First-principles data

crystal	symmetry	system	functional	remark	result	experiment
rhombohedral Ta2GaC(10-11) surface	#160	terminated by Ta over C and, on the other side, terminated by Ta over Ga	r2SCAN meta-GGA	-	γ_avg 2.81 J/m2; half the trace of the mean surface stress tensor (tensile positive) 1.6 N/m	-
monoclinic Sn3Se2S2	#12	-	r2SCAN and r2SCAN+rVV10	-	static relative permittivity 17	-
trigonal TaTi5C3	#157	-	HSE06 hybrid DFT	-	formation energy from the elements -0.8 eV atom⁻¹	-
Y3RhPtIn3Ge	P-6	-	r2SCAN meta-GGA	-	volume-specific absorption cross-section σ_abs/V of a small sphere in H₂O (400–700 nm) 14 μm²/μm³; volume-specific absorption cross-section σ_abs/V of a small sphere in H₂O (700–1350 nm) 4.6 μm²/μm³	-
orthorhombic vanadium(III) oxychloride (VOCl)	#59	-	PBEsol+DMFT	-	calculated band gap 1.0 eV	band gap 2.1 eV
trigonal CoAuAg4Sn6	#164	fixed CoAuCu4Sn6 cell	DFT-LDA	-	DOS within ~0.4 eV of EF 0.404 states/eV per atom	-
Sc5Co4Sb	P4/mmm	no spin	DFT (PBEsol)	-	cell length a 3.074 Å; c lattice constant 17.09 Å; density ρ 5.987 g/cm3; avg. NN distance rNN 2.699 Å	-
orthorhombic scandium(III) telluride (Sc2Te3)	#70	holes	HSE06+SOC	-	300 K Seebeck coefficient when doped to 1e+18 carriers per cubic centimeter 361 μV K⁻¹; 300 K Seebeck coefficient when doped to 1e+19 carriers per cubic centimeter 178 μV K⁻¹; 300 K Seebeck coefficient when doped to 1e+20 carriers per cubic centimeter 53 μV K⁻¹	-
rhombohedral La3Ru2	#167	-	r2SCAN meta-GGA	-	DOS at the Fermi level 0.44 per eV per atom	-
tetragonal Cu2GaAlSe4	#82	holes	r2SCAN+SOC	The undoped crystal's own electrons and holes change the coefficient by 10 μV/K or more up to 10¹⁸ per cm³ at 900 K, and the second set's often at heavier doping and lower temperature too. Those values hang on the gap, and on giving electrons and holes the same relaxation time. r2SCAN usually makes a gap too narrow. HSE06 gives these bands a gap of 1.73 eV	(S²σ/τ)_max at T = 300 K subject to abs(S) ≥ 100 μV/K 12 ×10¹⁰ W/(m K² s)	-
tetragonal Sc4OsGa3	#123	-	r2SCAN meta-GGA	-	Im ε_inter at ħω = 3 eV 18; Im ε_inter at ħω = 5 eV 11	-
monoclinic PtIrS4	#12	-	r2SCAN+rVV10	-	DOS at the Fermi level 0.35 per eV per atom	-